Calculated properties

crystal, space group, case, theory, average volume per atom [Å3/atom]
TaW5, Cmmm, at 1.5 GPa, PBEsol, 15.9